Calculated properties

In3Cu2 (space group P-3m1, No. 164) (on the lattice of Ni2In3) was studied in PET-OMat-S (machine-learned potential) (remark: without LO-TO splitting), where its top optical phonon equals 209 cm-1.

Within DFT-PBEsol, Zr3MgN (space group Pmmm, No. 47) (-3.6% biaxial strain in the (100) plane) (remark: without LO-TO splitting) is found to have a top optical phonon of 683 cm-1.

Within HISS, Al2P (space group P-3m1, No. 164) (remark: without LO-TO splitting) is found to have a top optical phonon of 396 cm-1.

CaFe2O4-type strontium indium oxide was studied in DFT-r2SCAN (remark: without LO-TO splitting), where its top optical phonon equals 604 cm-1.